Calculated properties

With r²SCAN+rVV10, we obtain for C5H4CuN3O (space group Pnma) a molar heat capacity at constant volume at 50 K of 42 J/(mol K), a molar heat capacity at constant volume at 100 K of 80 J/(mol K), a molar heat capacity at constant volume at 200 K of 123 J/(mol K), a molar heat capacity at constant volume at 298 K of 157 J/(mol K), a molar heat capacity at constant volume at 600 K of 235 J/(mol K) and a molar heat capacity at constant volume at 1000 K of 286 J/(mol K). With PBEsol+DMFT, we obtain for AlTi5 (space group Cmmm) a Sommerfeld coefficient γ of 24.762 mJ/(mol K²).